Simulation summary

Task: estimate the HSE06 result for Cd2Hg2Se3Te (P3m1).
Answer: volume of the unit cell 245.5 Å³, number of atoms in the cell 8 and volume per atom 30.69 Å³

Q: What does PET-OMAD-S (machine-learned potential) give for half-Heusler MgCuBi?
A: The volume of the unit cell (Z = 4) is 254.0 Å³.

Q: What does r²SCAN give for Y<sub>6</sub>Co<sub>2</sub>Zn (Immm, #71)?
A: The unit-cell volume is 895.0 Å³ and the number of formula units Z is 4.

Task: estimate the PBEsol result for B2 ScPt (Pm-3m).
Answer: unit cell volume (Z = 1) 34.64 Å³

Q: What does rVV10 give for titanium difluoride (R3m, #160)?
A: The cell volume (hexagonal axes, Z = 3) is 106.4 Å³.

Q: What does r²SCAN give for NbCo<sub>2</sub>B<sub>2</sub> (I4/mmm, #139)?
A: The cell volume is 95.45 Å³ and the number of atoms in the cell is 10.

Q: What does SCAN give for In<sub>3</sub>Ga<sub>3</sub>Sb<sub>2</sub>As<sub>4</sub> (P3m1, #156)?
A: The conventional cell volume is 329.8 Å³, the number of formula units Z is 1 and the volume per atom is 27.49 Å³.

Q: What does PBEsol give for Cd<sub>4</sub>ZnS<sub>5</sub> (R3m, #160)?
A: The unit cell volume (hexagonal axes) is 709.6 Å³ and the number of atoms in the cell is 30.